First-principles data

crystal & space group & method & incompressibility [GPa] \\
\hline
Cs2AuBi & Cmcm & DFT (r2SCAN) & 13 \\
BaAu3In3 & Pmmn & r2SCAN+rVV10 & 75 \\